First-principles data

| compound | space group | functional | volume-normalized absorption cross section of a small nanosphere in water (400–700 nm) [μm²/μm³] | volume-normalized absorption cross section of a small nanosphere in water (700–1350 nm) [μm²/μm³] |
|---|---|---|---|---|
| RuIr5Ga4 | #123 | r2SCAN | 15 | 4.5 |